Calculated properties

Crystal  Symmetry  Theory  Remark  Mixing energy relative to HfZr2S2Se4 and HfZr2S2Te4 in the Cm structure [meV/atom]
HfZr2S2Te2Se2  Cm  HSE06+D3(BJ)  doubtful: it includes the strain energy of another functional's geometry  6.148